Boltzmann equation in r2SCAN predicts that As2GeMg (space group I-42d) has a fraction of the phonon thermal conductivity carried by interband tunneling at 300 K (r2SCAN BTE) of 0.97 %, a ratio of largest to smallest principal lattice thermal conductivity at 300 K from the phonon Boltzmann equation at the r²SCAN level of 1.12, a κ_lat along the lowest-conductivity axis (T = 300 K, BTE, r²SCAN) of 15.28 W m-1 K-1, a mean fractional phonon linewidth at T = 300 K from r²SCAN Boltzmann transport calculations of 0.60 % and a κl,avg at T = 300 K (r²SCAN) of 15.9 W m-1 K-1.

Boltzmann equation in r2SCAN predicts that CrLu3Mg2S8 (space group R-3m) has a fraction of the phonon thermal conductivity carried by interband tunneling at 300 K (r2SCAN BTE) of 2.19 % and a mean fractional phonon linewidth at T = 300 K from r²SCAN Boltzmann transport calculations of 1.05 %.

Boltzmann equation in r2SCAN gives keutschite (AgAsCu2S4) a fraction of the phonon thermal conductivity carried by interband tunneling at 300 K (r2SCAN BTE) of 11.46 %, a ratio of largest to smallest principal lattice thermal conductivity at 300 K from the phonon Boltzmann equation at the r²SCAN level of 1.27, a κ_lat along the lowest-conductivity axis (T = 300 K, BTE, r²SCAN) of 1.06 W m-1 K-1, a mean fractional phonon linewidth at T = 300 K from r²SCAN Boltzmann transport calculations of 4.30 % and a BTE-calculated mean phonon thermal conductivity κph at 300 K using the r²SCAN functional of 1.25 W m-1 K-1.

Boltzmann equation in r2SCAN gives AlInTe3 (space group Cc) a fraction of the phonon thermal conductivity carried by interband tunneling at 300 K (r2SCAN BTE) of 1.59 %, a ratio of largest to smallest principal lattice thermal conductivity at 300 K from the phonon Boltzmann equation at the r²SCAN level of 1.61, a κ_lat along the lowest-conductivity axis (T = 300 K, BTE, r²SCAN) of 1.91 W m-1 K-1, a mean fractional phonon linewidth at T = 300 K from r²SCAN Boltzmann transport calculations of 1.13 % and a κl,avg at T = 300 K (r²SCAN) of 2.45 W m-1 K-1.

Boltzmann equation in r2SCAN predicts that NaH2AsO4·H2O (space group P212121) has a fraction of the phonon thermal conductivity carried by interband tunneling at 300 K (r2SCAN BTE) of 47.31 %, a κph anisotropy (most conductive over least conductive direction) at T = 300 K in r2SCAN of 1.26, a r2SCAN phonon thermal conductivity κph in the direction of poorest heat conduction at 300 K of 1.36 W m-1 K-1, a mode-averaged phonon linewidth normalized by frequency at 300 K with the r2SCAN meta-GGA of 6.9 % and a BTE-calculated mean phonon thermal conductivity κph at 300 K using the r²SCAN functional of 1.49 W m-1 K-1.

Boltzmann equation in r2SCAN gives Mg6O8Si (space group Fm-3m) a fraction of the phonon thermal conductivity carried by interband tunneling at 300 K (r2SCAN BTE) of 4.35 %, a ratio of largest to smallest principal lattice thermal conductivity at 300 K from the phonon Boltzmann equation at the r²SCAN level of 1.00, a κ_lat along the lowest-conductivity axis (T = 300 K, BTE, r²SCAN) of 17.00 W m-1 K-1, a mean fractional phonon linewidth at T = 300 K from r²SCAN Boltzmann transport calculations of 1.04 % and a κl,avg at T = 300 K (r²SCAN) of 17.0 W m-1 K-1.

Boltzmann equation in r2SCAN gives tetragonal CoH5Mg2 a fraction of the phonon thermal conductivity carried by interband tunneling at 300 K (r2SCAN BTE) of 4.39 %, a ratio of largest to smallest principal lattice thermal conductivity at 300 K from the phonon Boltzmann equation at the r²SCAN level of 1.20, a r2SCAN phonon thermal conductivity κph in the direction of poorest heat conduction at 300 K of 7.90 W m-1 K-1, a mean fractional phonon linewidth at T = 300 K from r²SCAN Boltzmann transport calculations of 5.37 % and a BTE-calculated mean phonon thermal conductivity κph at 300 K using the r²SCAN functional of 8.89 W m-1 K-1.

Boltzmann equation in r2SCAN predicts that LaSiTe3 (space group P21/c) has a fraction of the phonon thermal conductivity carried by interband tunneling at 300 K (r2SCAN BTE) of 16.86 %, a ratio of largest to smallest principal lattice thermal conductivity at 300 K from the phonon Boltzmann equation at the r²SCAN level of 1.41, a κ_lat along the lowest-conductivity axis (T = 300 K, BTE, r²SCAN) of 0.70 W m-1 K-1, a mean fractional phonon linewidth at T = 300 K from r²SCAN Boltzmann transport calculations of 2.01 % and a κl,avg at T = 300 K (r²SCAN) of 0.80 W m-1 K-1.

Boltzmann equation in r2SCAN predicts that OSc2Se2 (space group C2/m) has a fraction of the phonon thermal conductivity carried by interband tunneling at 300 K (r2SCAN BTE) of 3.16 %, a κph anisotropy (most conductive over least conductive direction) at T = 300 K in r2SCAN of 2.5, a r2SCAN phonon thermal conductivity κph in the direction of poorest heat conduction at 300 K of 4.29 W m-1 K-1, a mode-averaged phonon linewidth normalized by frequency at 300 K with the r2SCAN meta-GGA of 1.5 % and a BTE-calculated mean phonon thermal conductivity κph at 300 K using the r²SCAN functional of 7.16 W m-1 K-1.

Boltzmann equation in r2SCAN+rVV10 gives NW2 (space group P63/mmc) a fraction of the phonon thermal conductivity carried by interband tunneling at 300 K (r2SCAN BTE) of 0.06 % and a mean fractional phonon linewidth at T = 300 K from r²SCAN Boltzmann transport calculations of 0.13 %.

Experimentally, SZn (phase not stated) has a thermal conductivity of 0.27 W/(cm K) (300 K, pulse method). Boltzmann equation in r2SCAN gives 2H-SZn a fraction of the phonon thermal conductivity carried by interband tunneling at 300 K (r2SCAN BTE) of 0.20 %, a ratio of largest to smallest principal lattice thermal conductivity at 300 K from the phonon Boltzmann equation at the r²SCAN level of 1.04, a κ_lat along the lowest-conductivity axis (T = 300 K, BTE, r²SCAN) of 36.53 W m-1 K-1, a mode-averaged phonon linewidth normalized by frequency at 300 K with the r2SCAN meta-GGA of 1.8 % and a BTE-calculated mean phonon thermal conductivity κph at 300 K using the r²SCAN functional of 36.98 W m-1 K-1.

Boltzmann equation in r2SCAN gives Ge2O6Pd (space group Pnnm) a fraction of the phonon thermal conductivity carried by interband tunneling at 300 K (r2SCAN BTE) of 2.71 %, a ratio of largest to smallest principal lattice thermal conductivity at 300 K from the phonon Boltzmann equation at the r²SCAN level of 2.40, a κ_lat along the lowest-conductivity axis (T = 300 K, BTE, r²SCAN) of 13.31 W m-1 K-1, a mean fractional phonon linewidth at T = 300 K from r²SCAN Boltzmann transport calculations of 1.08 %, a BTE-calculated mean phonon thermal conductivity κph at 300 K using the r²SCAN functional of 20.17 W m-1 K-1 and a r2SCAN orientationally averaged lattice thermal conductivity κ_lat for 20 nm grains at 300 K of 7.6 W m-1 K-1.

Boltzmann equation in r2SCAN predicts that BiLa3O7 (space group Cmcm) has a fraction of the phonon thermal conductivity carried by interband tunneling at 300 K (r2SCAN BTE) of 14.86 %, a ratio of largest to smallest principal lattice thermal conductivity at 300 K from the phonon Boltzmann equation at the r²SCAN level of 1.69, a κ_lat along the lowest-conductivity axis (T = 300 K, BTE, r²SCAN) of 2.43 W m-1 K-1, a mean fractional phonon linewidth at T = 300 K from r²SCAN Boltzmann transport calculations of 4.53 % and a κl,avg at T = 300 K (r²SCAN) of 3.2 W m-1 K-1.

Boltzmann equation in r2SCAN predicts that Mg3Se4Zn (space group P-43m) has a fraction of the phonon thermal conductivity carried by interband tunneling at 300 K (r2SCAN BTE) of 1.01 %, a ratio of largest to smallest principal lattice thermal conductivity at 300 K from the phonon Boltzmann equation at the r²SCAN level of 1.00, a κ_lat along the lowest-conductivity axis (T = 300 K, BTE, r²SCAN) of 16.24 W m-1 K-1, a mean fractional phonon linewidth at T = 300 K from r²SCAN Boltzmann transport calculations of 0.77 % and a κl,avg at T = 300 K (r²SCAN) of 16.2 W m-1 K-1.

Boltzmann equation in r2SCAN gives C7Y4 (space group P21/c) a fraction of the phonon thermal conductivity carried by interband tunneling at 300 K (r2SCAN BTE) of 6.53 % and a mean fractional phonon linewidth at T = 300 K from r²SCAN Boltzmann transport calculations of 1.49 %.

Boltzmann equation in r2SCAN+rVV10 gives Bi2LaLi3 (space group P-3m1) a fraction of the phonon thermal conductivity carried by interband tunneling at 300 K (r2SCAN BTE) of 1.91 %, a maximum-to-minimum directional phonon thermal conductivity ratio at 300 K from vdW-corrected r²SCAN of 1.31, a κ_lat along the lowest-conductivity axis (T = 300 K, r2SCAN+rVV10) of 3.52 W m-1 K-1, an average frequency-normalised phonon broadening at 300 K from r2SCAN including dispersion interactions of 2.0 % and a BTE-calculated mean phonon thermal conductivity κph at 300 K using the r²SCAN functional of 4.25 W m-1 K-1.

Boltzmann equation in r2SCAN gives chalcopyrite MgP2Si a fraction of the phonon thermal conductivity carried by interband tunneling at 300 K (r2SCAN BTE) of 0.85 %, a ratio of largest to smallest principal lattice thermal conductivity at 300 K from the phonon Boltzmann equation at the r²SCAN level of 1.02, a κ_lat along the lowest-conductivity axis (T = 300 K, BTE, r²SCAN) of 26.11 W m-1 K-1, a mean fractional phonon linewidth at T = 300 K from r²SCAN Boltzmann transport calculations of 0.58 % and a BTE-calculated mean phonon thermal conductivity κph at 300 K using the r²SCAN functional of 26.50 W m-1 K-1.

Boltzmann equation in r2SCAN gives BaGd2S4 (space group Pnma) a fraction of the phonon thermal conductivity carried by interband tunneling at 300 K (r2SCAN BTE) of 6.02 % and a mean fractional phonon linewidth at T = 300 K from r²SCAN Boltzmann transport calculations of 1.90 %.

Boltzmann equation in r2SCAN predicts that Cu2O3Si (space group Cmc21) has a fraction of the phonon thermal conductivity carried by interband tunneling at 300 K (r2SCAN BTE) of 9.52 %, a ratio of largest to smallest principal lattice thermal conductivity at 300 K from the phonon Boltzmann equation at the r²SCAN level of 1.67, a κ_lat along the lowest-conductivity axis (T = 300 K, BTE, r²SCAN) of 2.83 W m-1 K-1, a mode-averaged phonon linewidth normalized by frequency at 300 K with the r2SCAN meta-GGA of 2.8 % and a κl,avg at T = 300 K (r²SCAN) of 3.72 W m-1 K-1.

Boltzmann equation in r2SCAN+rVV10 predicts that chalcopyrite As2BeSi has a fraction of the phonon thermal conductivity carried by interband tunneling at 300 K (r2SCAN BTE) of 0.34 %, a ratio of largest to smallest principal lattice thermal conductivity at 300 K from the phonon Boltzmann equation at the r²SCAN level of 1.02, a κ_lat along the lowest-conductivity axis (T = 300 K, BTE, r²SCAN) of 126.28 W m-1 K-1, a mean fractional phonon linewidth at T = 300 K from r²SCAN Boltzmann transport calculations of 0.20 % and a BTE-calculated mean phonon thermal conductivity κph at 300 K using the r²SCAN functional of 127.09 W m-1 K-1.